DFT results

## Sc4CS2 (Cmmm)
r²SCAN results
cell volume (14 atoms): 257.7 Å³

## Cr3Si-type PtNb3
PBEsol results
cell volume (8 atoms): 135.1 Å³
volume per atom: 16.89 Å³